Calculated properties

We ran r2SCAN on monoclinic AuSiAs [C2, #5] and found that its highest LO frequency of the IR-active modes is 434 cm-1.
When monoclinic Ba₂YCu₅S₆ [C2/m, #12] is calculated with r2SCAN, the highest LO frequency of the IR-active modes is 386 cm-1.
We ran r2SCAN on tetragonal Cu₂GaBS₄ [I4̄, #82] and found that its highest LO frequency of the IR-active modes is 621 cm-1.
We ran r²SCAN+U and HSE06 on Bi2FeCrO6 [R3] and found that its highest LO frequency of the IR-active modes is 677 cm-1.
When triclinic BaAl₂SiS₆ [P1, #1] is calculated with r2SCAN, the highest LO frequency of the IR-active modes is 567 cm-1.